the monoclinic Y2GeO5(20-1)/hexagonal AgAlO2(11-20) interface was studied in r2SCAN+rVV10, where its work of separation equals 1.36 J/m², its shortest distance across equals 1.76 Å and its interface dipole equals -0.04 eV.
Within r2SCAN shifted to the HSE06 gap, Al2B28Be (space group P1) is found to have a calculated onset above band gap of 0.70 eV, an onset of direct absorption at 10 per μm of 3.24 eV, a direct absorption at 589 nm of 1.7 per μm and an efficiency of an ideal solar cell 0.5 μm thick by direct absorption of 14.8 %.